Computed values

Formula & Symmetry & Functional & Remark & Result \\
\hline
NbSe5 & #63 & rev-vdW-DF2 & - & unit cell volume (24 atoms) 595.2 Å³ \\
SrCa4O5 & #12 & HSE06 & - & unit cell volume 289.4 Å³; number of formula units Z 2 \\
SnO2 & P3121 & PBEsol & - & unit cell volume 148.0 Å³; number of formula units Z 3 \\
LaCu5PO & I4/mmm & r²SCAN+rVV10 & - & unit cell volume (Z = 4) 452.8 Å³; volume per atom 14.15 Å³ \\
CoPt & #221 & PET-OMat-S (machine-learned potential) & - & unit cell volume (2 atoms) 27.12 Å³; volume per atom 13.56 Å³ \\
A15 V3Pt & - & r2SCAN & - & unit cell volume 109.5 Å³; number of atoms in the cell 8 \\
Co6Ge5Al & #65 & PBEsol & - & unit cell volume (Z = 2) 283.3 Å³ \\
Ta4SnC2Se & #187 & rMS-RPBEl & - & unit cell volume (Z = 1) 120.6 Å³ \\
FePdSi4 & R-3m & PET-OMAD-S (machine-learned potential) & - & unit cell volume (hexagonal axes) 252.3 Å³; number of formula units Z 3 \\
LaRhGa & #12 & r²SCAN+rVV10 & - & unit cell volume (Z = 4) 253.5 Å³ \\
Mo2MnFe & #123 & PBEsol & - & unit cell volume (Z = 1) 52.00 Å³ \\
ordered Cd0.5Zn0.5Te & #26 & bond-order (force field) & - & unit cell volume (8 atoms) 244.5 Å³ \\
ordered Cd0.2Zn0.8S0.8Te0.2 & #8 & PBEsol & - & unit cell volume 439.2 Å³; number of atoms in the cell 20 \\
ordered CdS0.5Se0.5 & #8 & PET-MAD-S 1.6 (machine-learned potential) & - & unit cell volume 648.5 Å³; number of atoms in the cell 24 \\
AlSnS2 & #140 & AM05 & - & unit cell volume 373.0 Å³; number of formula units Z 4 \\
Fe2CoPd3Ni2 & R3m & MACE-MPA-0 (machine-learned potential) & - & unit cell volume (hexagonal axes, 24 atoms) 316.4 Å³ \\
LaInO & #129 & r²SCAN+rVV10 & - & unit cell volume 146.7 Å³; number of atoms in the cell 6; volume per atom 24.45 Å³ \\
Li2In2SiSe6 & #9 & r²SCAN+rVV10 & - & unit cell volume 1107 Å³; number of formula units Z 4 \\
cotunnite (lead(II) chloride) & #62 & PBEsol & - & unit cell volume 306.6 Å³; number of atoms in the cell 12 \\
Ni4O3 & #221 & r2SCAN & - & unit cell volume 68.18 Å³; number of atoms in the cell 7; volume per atom 9.740 Å³ \\
Hf3AlN & #63 & r2SCAN & - & unit cell volume 332.4 Å³; number of atoms in the cell 20 \\
LaRu2B2 & #70 & LDA & - & unit cell volume (Z = 8) 581.7 Å³; volume per atom 14.54 Å³ \\
NbVMo2Se6Te2 & #44 & r²SCAN+D3(BJ) & - & unit cell volume (24 atoms) 536.8 Å³ \\
Ga4InAs5 & I-4m2 & PET-OMAD-S (machine-learned potential) & - & unit cell volume (20 atoms) 475.6 Å³ \\
In3AlNSb3 & #25 & PET-OMAD-S (machine-learned potential) & - & unit cell volume 218.7 Å³; number of atoms in the cell 8; volume per atom 27.34 Å³ \\
BaPbHfZrO6 & #8 & MS-B86bl & - & unit cell volume (Z = 2) 296.8 Å³ \\
Tl2Pb5F12 & #139 & r²SCAN+rVV10 & - & unit cell volume (38 atoms) 684.0 Å³ \\
1T-niobium disulphide & - & GFN1-xTB (tight binding) & doubtful: it relaxed to a cell whose proportions differ from the given one's by over 8% & unit cell volume (3 atoms) 45.93 Å³ \\
ordered InAs0.75P0.25 & #215 & PBE+D3(BJ) & - & unit cell volume (8 atoms) 224.2 Å³ \\
Sn2GePb & #160 & PET-MAD-S 1.6 (machine-learned potential) & - & unit cell volume (hexagonal axes) 407.5 Å³; number of formula units Z 3 \\
Ag2AlGaTe4 & #7 & PET-OMat-S (machine-learned potential) & - & unit cell volume 505.3 Å³; number of formula units Z 2; volume per atom 31.58 Å³ \\
ordered Mg0.25Zn0.75O & #9 & r2SCAN & - & unit cell volume (32 atoms) 379.3 Å³ \\